Crystal; Symmetry; Method; Miller ratio [pm/V]
tetragonal HoAgSe₂; I4₁md; r2SCAN; 0.015